When interstitial Pd in Bi2OS2 (P4/nmm) is calculated with r2SCAN+rVV10, against HSE06's band edges, the defect's donor level, below the conduction-band bottom is 0.88 eV and the defect's deepest level, from the nearer band edge is 0.41 eV.

We ran r2SCAN, against HSE06's band edges on B-site Be in monoclinic BaB5C2N2H3 (Cm) and found that its defect's donor level, below the conduction-band bottom is 1.26 eV, its defect's acceptor level, above the valence-band top is 1.36 eV and its defect's deepest level, from the nearer band edge is 1.26 eV.

When a P interstitial defect in rock-salt zinc monoxide is calculated with a hydrogen-like model (on r2SCAN's band mass) (remark: a hydrogen-like estimate), the defect's donor level, below the conduction-band bottom is 0.01 eV.